1. tetragonal As$_4$BeSn$_2$Zn (I$\bar{4}$2m, tetragonal): r²SCAN d$_{NN}$(Be–As) 2.28 Å, d$_{NN}$(Zn–As) 2.47 Å, d$_{NN}$(Sn–As) 2.62 Å
2. RbScO2 (P63/mmc): r²SCAN d$_{NN}$(Sc–O) 2.16 Å, d$_{NN}$(Rb–O) 2.83 Å
3. monoclinic CsF$_6$Fe$_2$ (C2/m, monoclinic): r2SCAN+U d$_{NN}$(Fe–F) 1.93 Å, d$_{NN}$(Cs–F) 3.15 Å
4. Ti3MoPd (Cmcm): r²SCAN d$_{NN}$(Ti–Mo) 2.68 Å, d$_{NN}$(Ti–Pd) 2.68 Å
5. tetragonal MgRh$_3$Ta$_2$ (P4/mmm, tetragonal): r²SCAN d$_{NN}$(Ta–Rh) 2.68 Å, d$_{NN}$(Mg–Rh) 2.73 Å
6. triclinic Bi$_2$K$_2$S$_3$Se (P1, triclinic): r2SCAN+rVV10 d$_{NN}$(Bi–S) 2.55 Å, d$_{NN}$(Bi–Se) 2.72 Å, d$_{NN}$(K–S) 3.11 Å
7. monoclinic Br$_2$Cl$_2$InOTa (C2, monoclinic): r2SCAN+rVV10 d$_{NN}$(Ta–O) 1.85 Å, d$_{NN}$(Ta–Cl) 2.38 Å, d$_{NN}$(Ta–Br) 2.55 Å, d$_{NN}$(In–Cl) 3.21 Å
8. Na2BiInI6 (R3): r2SCAN+rVV10 d$_{NN}$(Bi–I) 3.09 Å, d$_{NN}$(Na–I) 3.16 Å, d$_{NN}$(In–I) 3.33 Å
9. full-Heusler AlHfRh$_2$: r²SCAN d$_{NN}$(Rh–Al) 2.71 Å, d$_{NN}$(Rh–Hf) 2.71 Å
10. tetragonal Ga$_3$Pt$_4$TiY$_2$ (P$\bar{4}$m2, tetragonal): r²SCAN d$_{NN}$(Pt–Ga) 2.47 Å, d$_{NN}$(Ti–Pt) 2.59 Å, d$_{NN}$(Y–Ga) 3.12 Å
11. trigonal MoRh$_2$Zr$_3$ (P$\bar{3}$m1, trigonal): r²SCAN d$_{NN}$(Zr–Mo) 2.77 Å, d$_{NN}$(Zr–Rh) 2.82 Å
12. monoclinic C$_4$H$_{14}$CoN$_2$O$_6$P$_2$ (C2/c, monoclinic): r2SCAN+rVV10 d$_{NN}$(N–H) 1.06 Å, d$_{NN}$(H–C) 1.09 Å, d$_{NN}$(H–P) 1.41 Å, d$_{NN}$(P–O) 1.53 Å, d$_{NN}$(Co–O) 1.94 Å
13. tetragonal Bi$_2$InZr$_4$ (I$\bar{4}$2d, tetragonal): r²SCAN d$_{NN}$(Zr–In) 2.94 Å, d$_{NN}$(Zr–Bi) 2.97 Å
14. orthorhombic CaCuZn$_3$ (Cmcm, orthorhombic): r²SCAN shortest Cu–Cu bond length 2.47 Å, d$_{NN}$(Cu–Zn) 2.51 Å, shortest Zn–Zn bond length 2.52 Å, d$_{NN}$(Ca–Zn) 3.00 Å
15. hexagonal PRuTi (P$\bar{6}$2m, hexagonal): r²SCAN d$_{NN}$(Ru–P) 2.37 Å, d$_{NN}$(Ti–P) 2.60 Å
16. cubic SrTl (Pm$\bar{3}$m, cubic): r²SCAN d$_{NN}$(Sr–Tl) 3.52 Å
17. triclinic GeK$_2$Li$_2$O$_4$ (P$\bar{1}$, triclinic): r²SCAN d$_{NN}$(Ge–O) 1.73 Å, d$_{NN}$(Li–O) 1.85 Å, d$_{NN}$(K–O) 2.63 Å
18. tetragonal In$_3$La$_2$Y (P4/mmm, tetragonal): r²SCAN d$_{NN}$(Y–In) 3.25 Å, d$_{NN}$(La–In) 3.42 Å
19. NaMgBi (P4/nmm): r2SCAN+rVV10 d$_{NN}$(Mg–Bi) 2.96 Å, d$_{NN}$(Na–Bi) 3.21 Å
20. cubic F$_6$InK$_2$Li (Fm$\bar{3}$m, cubic): r²SCAN d$_{NN}$(Li–F) 2.03 Å, d$_{NN}$(In–F) 2.07 Å, d$_{NN}$(K–F) 2.90 Å
21. orthorhombic SrTeO$_4$ (strontium tellurate) (Pbcn, orthorhombic): r²SCAN d$_{NN}$(Te–O) 1.85 Å, d$_{NN}$(Sr–O) 2.50 Å
22. orthorhombic Cu$_4$Ge$_4$Mg$_3$ (Immm, orthorhombic): r²SCAN d$_{NN}$(Cu–Ge) 2.43 Å, d$_{NN}$(Mg–Ge) 2.83 Å
23. C8H7F3O (P212121): r2SCAN+rVV10 d$_{NN}$(H–O) 0.98 Å, d$_{NN}$(C–H) 1.08 Å, d$_{NN}$(C–F) 1.34 Å, shortest C–C bond length 1.39 Å
24. tetragonal TbCmV$_2$O$_8$ (I$\bar{4}$m2, tetragonal): r²SCAN d$_{NN}$(V–O) 1.71 Å, d$_{NN}$(Tb–O) 2.34 Å, Cm–O nearest-neighbor distance 2.36 Å